First-principles data

Within r²SCAN+rVV10, BiPdSb in Pmn2₁, #31 is found to have a colour CIELAB (L*) of 85, a colour CIELAB (a*) of 0.00, a colour CIELAB (b*) of 0.00 and a colour CIELAB (C*) of 1.
Zr₂NaAsTe₂ in R3̄m, #166 was studied in r²SCAN+rVV10, where its colour CIELAB (L*) equals 64, its colour CIELAB (a*) equals 1, its colour CIELAB (b*) equals 0.00 and its colour CIELAB (C*) equals 1.
Within r2SCAN, IrNiTi in P6₃/mmc, #194 is found to have a colour CIELAB (L*) of 79, a colour CIELAB (a*) of -2, a colour CIELAB (b*) of -4 and a colour CIELAB (C*) of 5.
Within r2SCAN, Al₄CuPd₃Ca₂ in P4̄m2, #115 is found to have a colour CIELAB (L*) of 88, a colour CIELAB (a*) of -3, a colour CIELAB (b*) of 4 and a colour CIELAB (C*) of 5.
Al₃MgSr₂ in R3̄m, #166 was studied in r2SCAN, where its colour CIELAB (L*) equals 81, its colour CIELAB (a*) equals 4, its colour CIELAB (b*) equals 3 and its colour CIELAB (C*) equals 5.
NiYSiC in P4/nmm, #129 was studied in r2SCAN, where its colour CIELAB (L*) equals 70, its colour CIELAB (a*) equals -3, its colour CIELAB (b*) equals 2 and its colour CIELAB (C*) equals 4.
Within r2SCAN, GaPt₆Mg₅ in Immm, #71 is found to have a colour CIELAB (L*) of 81, a colour CIELAB (a*) of 2, a colour CIELAB (b*) of 2 and a colour CIELAB (C*) of 3.
CuZnIn2 in Amm2 was studied in r2SCAN, where its colour CIELAB (L*) equals 93, its colour CIELAB (a*) equals 0.00, its colour CIELAB (b*) equals 0.00 and its colour CIELAB (C*) equals 0.00.
Sc3ZrC2Se2 in P3m1 was studied in r2SCAN, where its colour CIELAB (L*) equals 70, its colour CIELAB (a*) equals 1, its colour CIELAB (b*) equals 3 and its colour CIELAB (C*) equals 4.
Within r2SCAN, Ga₄Mg₂Sr₃ in C2/m, #12 is found to have a colour CIELAB (L*) of 80, a colour CIELAB (a*) of -3, a colour CIELAB (b*) of 3 and a colour CIELAB (C*) of 4.
Sn₃Pt₄MgCa₂ in P4̄m2, #115 was studied in r2SCAN, where its colour CIELAB (L*) equals 80, its colour CIELAB (a*) equals 1, its colour CIELAB (b*) equals 14 and its colour CIELAB (C*) equals 14.
Sc₂Si in P6̄2m, #189 was studied in r2SCAN, where its colour CIELAB (L*) equals 75, its colour CIELAB (a*) equals -2, its colour CIELAB (b*) equals 2 and its colour CIELAB (C*) equals 2.
InCu₂Sc₂ in P4/mbm, #127 was studied in r2SCAN, where its colour CIELAB (L*) equals 76, its colour CIELAB (a*) equals 0.00, its colour CIELAB (b*) equals -3 and its colour CIELAB (C*) equals 3.
Hf₂BSb in P6₃/mmc, #194 was studied in r2SCAN, where its colour CIELAB (L*) equals 79, its colour CIELAB (a*) equals -4, its colour CIELAB (b*) equals 14 and its colour CIELAB (C*) equals 14.
Within r2SCAN, SnZrSc₆ in P4/mmm, #123 is found to have a colour CIELAB (L*) of 78, a colour CIELAB (a*) of 1, a colour CIELAB (b*) of 6 and a colour CIELAB (C*) of 7.
Within r2SCAN, SrPdCuSb2 in P4/nmm is found to have a colour CIELAB (L*) of 60, a colour CIELAB (a*) of 7, a colour CIELAB (b*) of -13 and a colour CIELAB (C*) of 15.